La2YTa3O12 (space group C2/c, monoclinic) by DFT (r2SCAN) => magnetic moment per formula unit 0.00 μB
CsKMnF6 (space group F-43m, cubic) by DFT (PBEsol) (remark: another spin order may be lower) => net moment 3.00 μB/formula unit